Simulation summary

tetragonal FrNa2AsTe4 [I-42m, #121] by r²SCAN → orientationally averaged effective hole mass (harmonic average) 1.335 m_e